Simulation summary

| Compound | Symmetry | Functional | Result |
|---|---|---|---|
| BaCr₂O₁₄P₄ | P1̄, #2 | r2SCAN+U | stiffness matrix element C45 1.2 GPa; stiffness matrix element C46 -0.7 GPa; stiffness matrix element C56 -2.9 GPa |
| AgCuO₄Pt | C2/m, #12 | DFT-r2SCAN | stiffness matrix element C44 28.2 GPa; stiffness matrix element C55 31.5 GPa; stiffness matrix element C66 43.2 GPa; stiffness matrix element C15 -13.3 GPa; stiffness matrix element C25 18.9 GPa; stiffness matrix element C35 10.7 GPa |
| MoW | C2/m, #12 | DFT-r2SCAN | stiffness matrix element C44 126 GPa; stiffness matrix element C55 143 GPa; stiffness matrix element C66 129 GPa; stiffness matrix element C15 19.8 GPa; stiffness matrix element C25 1.0 GPa; stiffness matrix element C35 -19.5 GPa |
| cobalt(II) pyroarsenate | Cm, #8 | r2SCAN+U | stiffness matrix element C46 -13.0 GPa |
| Ga₄Y₃Zn₇ | C2/m, #12 | DFT-r2SCAN | stiffness matrix element C46 -7.9 GPa |
| La₂S₅U | Pnma, #62 | DFT-r2SCAN | stiffness matrix element C44 42.4 GPa; stiffness matrix element C55 33.6 GPa; stiffness matrix element C66 41.8 GPa |
| Ag₃Sn₄Sr₂Zn | P4̄m2, #115 | DFT-r2SCAN | stiffness matrix element C11 80.4 GPa; stiffness matrix element C12 34.8 GPa; stiffness matrix element C13 50.0 GPa; stiffness matrix element C33 86.7 GPa; stiffness matrix element C66 24.3 GPa |
| C₄H₁₀N₁₆O₈ | P1̄, #2 | r2SCAN+rVV10 | stiffness matrix element C24 -0.1 GPa; stiffness matrix element C25 1.9 GPa; stiffness matrix element C26 0.6 GPa; stiffness matrix element C34 16.4 GPa; stiffness matrix element C35 4.2 GPa; stiffness matrix element C36 -0.5 GPa |
| Sc2Pt2Ga3Si | Cm | DFT-r2SCAN | stiffness matrix element C44 93.3 GPa; stiffness matrix element C55 79.6 GPa; stiffness matrix element C66 57.1 GPa; stiffness matrix element C15 3.1 GPa; stiffness matrix element C25 1.5 GPa; stiffness matrix element C35 6.1 GPa |
| Al₂Hf₃InNiRh₂ | Amm2, #38 | DFT-r2SCAN | stiffness matrix element C44 73.8 GPa; stiffness matrix element C55 90.8 GPa; stiffness matrix element C66 99.1 GPa |
| Nb₂PdRu | P4/mmm, #123 | DFT-r2SCAN | stiffness matrix element C11 311 GPa; stiffness matrix element C12 132 GPa; stiffness matrix element C13 174 GPa; stiffness matrix element C33 331 GPa; stiffness matrix element C44 96.0 GPa; stiffness matrix element C66 36.9 GPa |
| C₁₅H₁₀F₂O | P1̄, #2 | r2SCAN+rVV10 | stiffness matrix element C11 21.3 GPa; stiffness matrix element C12 9.7 GPa; stiffness matrix element C13 10.8 GPa; stiffness matrix element C22 15.4 GPa; stiffness matrix element C23 4.5 GPa; stiffness matrix element C33 33.0 GPa |
| V8Al | I4/mmm | DFT-r2SCAN | stiffness matrix element C11 199 GPa; stiffness matrix element C12 115 GPa; stiffness matrix element C13 102 GPa; stiffness matrix element C33 229 GPa; stiffness matrix element C44 58.5 GPa; stiffness matrix element C66 52.7 GPa |
| Nb₅PbSe₈ | C2/m, #12 | DFT-r2SCAN | stiffness matrix element C44 23.7 GPa; stiffness matrix element C55 45.0 GPa; stiffness matrix element C66 28.9 GPa; stiffness matrix element C15 2.5 GPa; stiffness matrix element C25 3.9 GPa; stiffness matrix element C35 12.4 GPa |
| BaCuO₇Te₂ | Ama2, #40 | r2SCAN and HSE06 | stiffness matrix element C11 253 GPa; stiffness matrix element C12 58.5 GPa; stiffness matrix element C13 63.9 GPa; stiffness matrix element C22 96.8 GPa; stiffness matrix element C23 31.1 GPa; stiffness matrix element C33 260 GPa |
| B₃BiS₆ | P1, #1 | DFT-r2SCAN | stiffness matrix element C11 84.1 GPa; stiffness matrix element C12 27.1 GPa; stiffness matrix element C13 28.8 GPa; stiffness matrix element C22 124 GPa; stiffness matrix element C23 4.3 GPa; stiffness matrix element C33 86.9 GPa |
| AlHf₃In₂PdPt₂ | Amm2, #38 | DFT-r2SCAN | stiffness matrix element C44 74.6 GPa; stiffness matrix element C55 91.4 GPa; stiffness matrix element C66 91.3 GPa |
| Ba₂CeLi₂O₅ | C2/m, #12 | DFT-r2SCAN | stiffness matrix element C11 126 GPa; stiffness matrix element C12 46.5 GPa; stiffness matrix element C13 53.9 GPa; stiffness matrix element C22 184 GPa; stiffness matrix element C23 55.4 GPa; stiffness matrix element C33 116 GPa |
| VPO₄·2H₂O | P2₁/c, #14 | r2SCAN+U | stiffness matrix element C44 26.4 GPa; stiffness matrix element C55 28.3 GPa; stiffness matrix element C66 45.0 GPa; stiffness matrix element C15 11.7 GPa; stiffness matrix element C25 4.2 GPa; stiffness matrix element C35 10.6 GPa |
| monoclinic zinc metasilicate pyroxene | - | DFT-r2SCAN | stiffness matrix element C44 67.9 GPa; stiffness matrix element C55 51.1 GPa; stiffness matrix element C66 48.9 GPa; stiffness matrix element C15 31.4 GPa; stiffness matrix element C25 26.3 GPa; stiffness matrix element C35 22.2 GPa |
| Ba₅Nb₂O₁₁ | C2/c, #15 | DFT-r2SCAN | stiffness matrix element C11 121 GPa; stiffness matrix element C12 57.3 GPa; stiffness matrix element C13 55.1 GPa; stiffness matrix element C22 118 GPa; stiffness matrix element C23 54.8 GPa; stiffness matrix element C33 198 GPa |
| HfSe₅ | Cmcm, #63 | r2SCAN+rVV10 | stiffness matrix element C44 2.2 GPa; stiffness matrix element C55 41.9 GPa; stiffness matrix element C66 6.5 GPa |
| NdZnSn | P63/mmc | DFT-r2SCAN | stiffness matrix element C11 145 GPa; stiffness matrix element C12 40.6 GPa; stiffness matrix element C13 43.6 GPa; stiffness matrix element C33 82.9 GPa; stiffness matrix element C44 57.6 GPa |
| BiInS | C2/m, #12 | r2SCAN+rVV10 | stiffness matrix element C46 1.0 GPa |